crystal & symmetry & functional & average electron effective mass [m_0] \\
\hline
CsEr3Se5 & Pnma & r2SCAN+rVV10 & 0.47 \\
Sc$_{4}$TiO$_{4}$Se$_{4}$ & C2/m & DFT (r2SCAN) & 0.28 \\
AlSiTe & R-3m & r2SCAN+rVV10 & 0.66 \\
C14H17F2NO4 & P-1 & r2SCAN+rVV10 & 23.00 \\
Ba$_{5}$Ru$_{2}$O$_{9}$Cl$_{2}$ & P6$_{3}$/mmc & DFT (r2SCAN) & 3.70 \\
Pb$_{2}$SiS$_{4}$ (lead thiosilicate) & P2$_{1}$/c & DFT (r2SCAN) & 0.65 \\
Cs$_{4}$V$_{2}$O$_{7}$ & C2/m & DFT (r2SCAN) & 6.70 \\
CrPaF6 & I4/mmm & r2SCAN+U & 4.60 \\